{"formula": "trigonal SbI3", "case": "on the r2SCAN+rVV10 structure", "xc": "diffusion Monte Carlo", "cohesive energy (Ec) [eV/atom]": 1.96, "experiment": "cohesive energy 1.73 eV per atom (heats of formation)"}